Computed values

Formula	Symmetry	Functional	Volume of the conventional unit cell (18 atoms) [Å³]
Ir4Ni4Pd	I4/mmm	r2SCAN+rVV10	229.2